Simulation summary

| Crystal | Symmetry | Theory | D(E_F) [per eV per atom] |
|---|---|---|---|
| monoclinic Ca6PdAg3 | P2_1/m | r2SCAN | 0.59 |
| tetragonal Hf2Ru5GaSi2 | P4/mbm | r2SCAN | 0.30 |
| hexagonal Zr5Sn3P | P6_3/mcm | r2SCAN | 0.42 |
| La2RuGa2 | C2/m | r2SCAN | 0.45 |
| orthorhombic HfNb3C4 | Cmmm | r2SCAN | 0.35 |
| ScPt2B | P6222 | r2SCAN | 0.16 |
| orthorhombic CaAu2Al | Pnma | r2SCAN | 0.32 |
| cubic Hf2MoCu | Fm-3m | r2SCAN | 0.64 |